We ran r²SCAN on anhydrite (calcium sulphate) and found that its rms displacement at 298 K (Ca, a) is 0.099 Å, its rms displacement at 298 K (Ca, b) is 0.081 Å, its rms displacement at 298 K (Ca, c) is 0.083 Å, its rms displacement at 298 K (S, a) is 0.083 Å, its rms displacement at 298 K (S, b) is 0.071 Å and its rms displacement at 298 K (S, c) is 0.080 Å. When InAl2N3 [Cc, no. 9] is calculated with r²SCAN, the rms displacement at 298 K (N, a) is 0.064 Å, the rms displacement at 298 K (N, b) is 0.063 Å and the rms displacement at 298 K (N, c) is 0.065 Å. We ran r2SCAN+U on La2CoCrO6 [R-3, no. 148] and found that its rms displacement at 298 K (O, c) is 0.090 Å and its rms displacement at 298 K (O, perpendicular to c) is 0.080 Å. We ran r²SCAN on SrMo2O4(AsO4)2 [P21/c, no. 14] and found that its rms displacement at 298 K (Sr, a) is 0.127 Å, its rms displacement at 298 K (Sr, b) is 0.142 Å, its rms displacement at 298 K (Sr, c) is 0.119 Å, its rms displacement at 298 K (Mo, a) is 0.072 Å, its rms displacement at 298 K (Mo, b) is 0.087 Å and its rms displacement at 298 K (Mo, c) is 0.087 Å. We ran r²SCAN on Mg2SnS4 [Pnma] and found that its rms displacement at 298 K (Mg, a) is 0.113 Å, its rms displacement at 298 K (Mg, b) is 0.114 Å, its rms displacement at 298 K (Mg, c) is 0.107 Å, its rms displacement at 298 K (Sn, a) is 0.099 Å, its rms displacement at 298 K (Sn, b) is 0.099 Å and its rms displacement at 298 K (Sn, c) is 0.079 Å. We ran r²SCAN on K2Al2Sb2O7 [P-3m1, no. 164] and found that its rms displacement at 298 K (K, c) is 0.133 Å, its rms displacement at 298 K (K, perpendicular to c) is 0.137 Å, its rms displacement at 298 K (Al, c) is 0.114 Å, its rms displacement at 298 K (Al, perpendicular to c) is 0.086 Å, its rms displacement at 298 K (Sb, c) is 0.101 Å and its rms displacement at 298 K (Sb, perpendicular to c) is 0.099 Å. When K5Hf2F13 [C2/m, no. 12] is calculated with r²SCAN, the rms displacement at 298 K (F, a) is 0.147 Å, the rms displacement at 298 K (F, b) is 0.136 Å and the rms displacement at 298 K (F, c) is 0.137 Å. When Sr2CaRhO6 [P21/c, no. 14] is calculated with r²SCAN, the rms displacement at 298 K (Rh, a) is 0.059 Å, the rms displacement at 298 K (Rh, b) is 0.060 Å, the rms displacement at 298 K (Rh, c) is 0.060 Å, the rms displacement at 298 K (O, a) is 0.095 Å, the rms displacement at 298 K (O, b) is 0.096 Å and the rms displacement at 298 K (O, c) is 0.096 Å.